MgInBi (space group Pnma)
functional: r²SCAN+rVV10
DOS(E$_F$) (with SOC): 0.19 per eV per atom

Pd5CuCd4 (space group P4/mmm)
functional: PBEsol
mean atomic volume: 15.7 Å³ per atom